Computed values

Calculations on Zn<sub>3</sub>BeS<sub>4</sub> (I-42m, No. 121) (bands: hse06, direction: fastest, kelvin: 300, field: 100, length: 50) with ensemble Monte Carlo (on r2SCAN's valleys corrected by HSE06) yield a μ<sub>e</sub> along the field (Monte Carlo) of 380 cm²/(V s).